Calculated properties

MACE-MPA-0 (machine-learned potential) predicts that Ta3Mn8Mg [P3m1, No. 156] has a bulk modulus of 189 GPa.
DFT-r2SCAN predicts that LaAgO3 [Pnma, No. 62] has a bulk modulus of 107 GPa.
r²SCAN+rVV10 gives Y2Mg3In3 [Pmmm, No. 47] a bulk modulus of 57 GPa.
PET-OMat-S (machine-learned potential) gives Sc3Co4Si4 [Immm] a bulk modulus of 146 GPa.
DFT-r2SCAN predicts that Al2CrS4 [P-1, No. 2] has a bulk modulus of 71 GPa.
PET-OMat-S (machine-learned potential) gives CaAu4In2Sn [R-3m, No. 166] a bulk modulus of 59 GPa.
DFT-PBE predicts that Cr2GeC MAX phase has a bulk modulus of 183 GPa. In the lab, it shows a bulk modulus of 169 GPa (anvil cell compression).
r²SCAN+rVV10 gives Sr3ScAs3 [Pnma] a bulk modulus of 43 GPa.
PET-OMAD-S (machine-learned potential) predicts that MgW4Ir5 [P4/mmm, No. 123] has a bulk modulus of 263 GPa.
r²SCAN+rVV10 gives Cs2CdSnSe4 [C2/c, No. 15] a bulk modulus of 23 GPa.
PET-MAD-S 1.6 (machine-learned potential) gives Mo6SnPb [P4/mmm, No. 123] a bulk modulus of 200 GPa.
DFT-r2SCAN predicts that Sc4NiIn3 [P4/mmm, No. 123] has a bulk modulus of 80 GPa.
PET-MAD-S 1.6 (machine-learned potential) gives Rb2CdF4 [I4/mmm, No. 139] a bulk modulus of 44 GPa.
DFT-PBEsol gives HfTaAl4 [F-43m, No. 216] a bulk modulus of 140 GPa.
r²SCAN+U gives FeV2O6 [C2/m] a bulk modulus of 55 GPa.
r²SCAN+rVV10 gives CsNdTe2 [R-3m, No. 166] a bulk modulus of 29 GPa.